First-principles data

Crystal & Space group & Functional & Result \\
\hline
antifluorite Li2Te & Fm-3m & PBE & conventional cell volume 276.8 Å³; number of formula units Z 4; volume per atom 23.07 Å³ \\
BeCd4Se5 & I-4 & r2SCAN+rVV10 & conventional cell volume (Z = 2) 511.8 Å³ \\
Au4RhMg2 & I4/mmm & vdW-DF2 & conventional cell volume 287.0 Å³; number of atoms in the cell 14; volume per atom 20.50 Å³ \\
antiperovskite SnSr3O & Pm-3m & HISS+SOC & conventional cell volume 135.2 Å³; number of atoms in the cell 5 \\
TaTiLaO6 & P312 & r²SCAN & conventional cell volume (Z = 1) 121.8 Å³; volume per atom 13.53 Å³ \\
Au5Ag4Bi & P3m1 & PET-OMAD-S (machine-learned potential) & conventional cell volume 203.3 Å³; number of formula units Z 1 \\
V3TiO8 & P1 & r2SCAN+U & conventional cell volume 278.2 Å³; number of formula units Z 2 \\
Ir6MnTa & P4/mmm & MACE-MPA-0 (machine-learned potential) & conventional cell volume 117.8 Å³; number of atoms in the cell 8 \\
CuNa2O2 & Immm & PBE & conventional cell volume 135.5 Å³; number of atoms in the cell 10; volume per atom 13.55 Å³ \\
Ag2GeSSe2 & Imm2 & HSEsol & conventional cell volume (Z = 2) 282.1 Å³ \\
KCsTe & P4/nmm & HSE06 & conventional cell volume 288.4 Å³; number of formula units Z 2; volume per atom 48.06 Å³ \\
La2Cu3Al4Ge & P-4m2 & PBEsol & conventional cell volume (Z = 1) 185.1 Å³ \\
Al2SrO4 & Fd-3m & r2SCAN+rVV10 & conventional cell volume (Z = 8) 644.8 Å³; volume per atom 11.51 Å³ \\
CdPd11Ni4Se2 & P4/mmm & r²SCAN & conventional cell volume (18 atoms) 270.2 Å³ \\
ilmenite NbLiO3 & - & rev-vdW-DF2 & conventional cell volume (hexagonal axes, 30 atoms) 340.1 Å³ \\
NaOH & Pna2_1 & PBE & conventional cell volume (Z = 4) 141.1 Å³; volume per atom 11.76 Å³ \\
TiZrN2 & C2/m & PBEsol & conventional cell volume 254.4 Å³; number of formula units Z 6 \\
Pt3PdSr2As4 & P-4m2 & r²SCAN & conventional cell volume (Z = 1) 200.0 Å³; volume per atom 20.00 Å³ \\
Al6CdZn2W3 & Fmmm & r²SCAN & conventional cell volume (48 atoms) 727.2 Å³ \\
HfIn2CdO6 & P-6m2 & SevenNet-l3i5 (machine-learned potential) & conventional cell volume (Z = 1) 142.7 Å³ \\
ThAsTe & P4/nmm & PBE & conventional cell volume 165.8 Å³; number of atoms in the cell 6 \\
C7H4Cl2N4 & P21/c & r2SCAN+rVV10 & conventional cell volume (68 atoms) 807.8 Å³ \\
InCo2Ir2Hf2Si & P-4m2 & PET-OMat-S (machine-learned potential) & conventional cell volume 126.7 Å³; number of atoms in the cell 8; volume per atom 15.84 Å³ \\
AlV3 & Cmmm & PBEsol & conventional cell volume 107.7 Å³; number of formula units Z 2; volume per atom 13.46 Å³ \\
TiMo & Pm-3m & PBEsol & conventional cell volume (Z = 1) 30.53 Å³ \\
TaKO3 & P4mm & SevenNet-l3i5 (machine-learned potential) & conventional cell volume (5 atoms) 65.59 Å³ \\
Chevrel Mo6MgS8 & - & r²SCAN & conventional cell volume (hexagonal axes) 820.4 Å³; number of atoms in the cell 45; volume per atom 18.23 Å³ \\
AlCaSrLiO4 & P2_1 & r2SCAN+rVV10 & conventional cell volume 206.9 Å³; number of atoms in the cell 16 \\
Ga2SiTe & I-42d & HSE06+D3 & conventional cell volume (16 atoms) 398.4 Å³ \\
NbTl6AsSe8 & P-43m & PET-OMAD-S (machine-learned potential) & conventional cell volume 464.3 Å³; number of atoms in the cell 16 \\
TmOBr & P4/nmm & HSE06+D3 & conventional cell volume 112.1 Å³; number of formula units Z 2; volume per atom 18.68 Å³ \\
GaSc3O4 & P4/mmm & r²SCAN & conventional cell volume 108.2 Å³; number of atoms in the cell 8 \\